| Compound | Symmetry | Theory | Remark | Result |
|---|---|---|---|---|
| monoclinic TbSeO$_{3}$F | P2$_{1}$/m | r2SCAN shifted to the HSE06 gap | 4f levels left out | direct absorption edge (α = 1 μm⁻¹) 5.61 eV; calculated absorption onset relative to the band gap 0.12 eV; direct absorption edge (α = 10 μm⁻¹) 6.27 eV; direct absorption coefficient at 589 nm 0.00 per μm; ideal solar conversion efficiency of a 0.5 micron thick PV cell without phonon-assisted absorption 0.0 % |
| rhombohedral Al$_{4}$Si | R$\bar{3}$m | DFT-r2SCAN | - | volume 15 Å3/atom |